First-principles data

Compound, Space group, Method, Result
Hf2Sn3O10, Cmmm, r2SCAN, cell volume V (60 atoms) 738.5 Å³; volume per atom 12.31 Å³
TiW4As4, I4/m, r2SCAN, cell volume V (Z = 2) 304.4 Å³
Ra2CrNbO6, P63/mmc, r2SCAN+U, cell volume V (Z = 4) 562.8 Å³
LuSeF, Pnma, r2SCAN+rVV10, cell volume V (12 atoms) 239.9 Å³
Cd3ZnSTe3, R3m, r2SCAN, cell volume V (hexagonal axes) 742.7 Å³; number of formula units Z 3; volume per atom 30.95 Å³
C28H14Cl2N4, P-1, rVV10, cell volume V 510.7 Å³; number of atoms in the cell 48
TaNbAsP, Pc, PBE, cell volume V 134.4 Å³; number of atoms in the cell 8
BeCd4Se2S3, C2, PET-OMAD-S+D3(BJ) (machine-learned potential), cell volume V 453.0 Å³; number of formula units Z 2
Zr12Ir2TeSe3, P-6, PET-OMat-S (machine-learned potential), cell volume V 371.7 Å³; number of formula units Z 1
Sc5CuGa4, P4/mmm, r2SCAN, cell volume V 183.2 Å³; number of atoms in the cell 10
NbTi5C3N3, P4mm, r2SCAN, cell volume V 120.3 Å³; number of formula units Z 1
SrReO4, P21/c, r2SCAN, cell volume V (Z = 4) 345.8 Å³; volume per atom 14.41 Å³
InGa2N3, C2221, r2SCAN, cell volume V 303.7 Å³; number of atoms in the cell 24; volume per atom 12.65 Å³
Ta2V3Ge, P63/mmc, r2SCAN, cell volume V (Z = 2) 179.0 Å³
Hf3Zr2In, Cmmm, r2SCAN, cell volume V 267.5 Å³; number of formula units Z 2; volume per atom 22.29 Å³
K2ZrWO6, Fm-3m, MS-B86bl, cell volume V (40 atoms) 537.8 Å³
KAg2TlSe2, P-3m1, PBEsol, cell volume V (6 atoms) 154.2 Å³
CaGaO2Cl, C2/m, r2SCAN, cell volume V 320.2 Å³; number of formula units Z 4
GeCSi6, Cm, LDA, cell volume V (16 atoms) 279.3 Å³
TiOF2, I4122, r2SCAN+U, cell volume V (32 atoms) 543.4 Å³
Ga2AlNAs2, Cm, PET-OMat-S (machine-learned potential), cell volume V (Z = 2) 226.1 Å³
LaNbO4, I41/a, WC, cell volume V 333.2 Å³; number of atoms in the cell 24; volume per atom 13.88 Å³
Ni4Pd11ZnSe2, Pmmm, r2SCAN, cell volume V (Z = 1) 267.8 Å³
MgZn5S4Te2, Cm, AM05, cell volume V 558.0 Å³; number of atoms in the cell 24
BaAl2O4, P-31m, r2SCAN, cell volume V (Z = 2) 202.7 Å³
YPt4ZnAl2, R-3m, r2SCAN, cell volume V (hexagonal axes) 402.0 Å³; number of atoms in the cell 24
P2Se5, Fdd2, r2SCAN+rVV10, cell volume V (Z = 8) 1635 Å³; volume per atom 29.19 Å³
Pd5SiP, P4/mmm, PET-OMat-S (machine-learned potential), cell volume V (7 atoms) 103.8 Å³
C2N2S4, C2, r2SCAN+D4, cell volume V 353.9 Å³; number of formula units Z 2
Cd3IrAu2, P4/mmm, PET-OMAD-S (machine-learned potential), cell volume V (6 atoms) 104.9 Å³
K2RbIrH6, Fm-3m, LDA, cell volume V 570.1 Å³; number of formula units Z 4
B2 CsBr, -, TPSS, cell volume V (2 atoms) 84.15 Å³